* SrCuCl4 (I4/mcm): PET-OMat-S+D3(BJ) (machine-learned potential) (remark: not the ground state) unit cell volume (Z = 4) 586.8 Å³
* Ba2SmInSe5 (Cmc21): revPBE unit cell volume 1167 Å³, number of atoms in the cell 36
* Rb3NaRuBr6 (R-3c): r²SCAN+rVV10 unit cell volume (hexagonal axes, 66 atoms) 2043 Å³
* Zn2HgGe3As6 (C2): optPBE-vdW unit cell volume (24 atoms) 599.5 Å³
* Ba2Pd2Al (R-3m): r²SCAN+rVV10 unit cell volume (hexagonal axes) 477.9 Å³, number of formula units Z 3
* GeSi2 (I-4m2): MACE-MPA-0 (machine-learned potential) unit cell volume 255.2 Å³, number of atoms in the cell 12
* Zr4RuN2 (Cmcm): r²SCAN unit cell volume 434.8 Å³, number of formula units Z 4
* BeMn3Te4 (Cm): HSE06 unit cell volume 476.1 Å³, number of atoms in the cell 16, volume per atom 29.75 Å³
* orthorhombic lithium thiogallate: PET-OMat-S (machine-learned potential) unit cell volume 328.7 Å³, number of formula units Z 4
* SnZrSe4 (I-4): GGA-PBE unit cell volume (Z = 2) 414.1 Å³
* kagome LuMn6Sn6 (P6/mmm): GGA-PBE unit cell volume 229.1 Å³, number of atoms in the cell 13, volume per atom 17.62 Å³
* MgGeTeO6 (P-31c): r²SCAN+rVV10 unit cell volume 192.4 Å³, number of atoms in the cell 18
* WMoC (Pca21): r²SCAN+rVV10 unit cell volume (Z = 4) 148.3 Å³, volume per atom 12.36 Å³
* V8GaC4 (P-3m1): r²SCAN unit cell volume 144.0 Å³, number of atoms in the cell 13
* VGe2 (vanadium digermanide) (I4/mmm): OFR2 unit cell volume (6 atoms) 86.06 Å³, volume per atom 14.34 Å³
* WRh3 (I4/mmm): r²SCAN unit cell volume (16 atoms) 225.5 Å³
* NbNi2Al3 (P4/mmm): PET-OMat-S (machine-learned potential) unit cell volume (6 atoms) 81.55 Å³
* Nb3MoCo2Cu2 (P4mm): r²SCAN unit cell volume 114.1 Å³, number of atoms in the cell 8
* ScAgIn (Amm2): r²SCAN unit cell volume (6 atoms) 125.1 Å³
* Nd10OSe14 (I41/acd): vdW-DF3-opt2 unit cell volume (Z = 8) 5032 Å³
* InAl3N4 (Pmn21): r²SCAN unit cell volume 184.3 Å³, number of atoms in the cell 16
* Ca3LaTl4 (R-3m): r²SCAN unit cell volume (hexagonal axes, 24 atoms) 709.9 Å³, volume per atom 29.58 Å³
* InScAl2O6 (P21/c): SevenNet-l3i5 (machine-learned potential) unit cell volume 225.6 Å³, number of formula units Z 2
* Hf2ZrSe6 (C2/m): PBE+D3(BJ) unit cell volume 436.7 Å³, number of atoms in the cell 18, volume per atom 24.26 Å³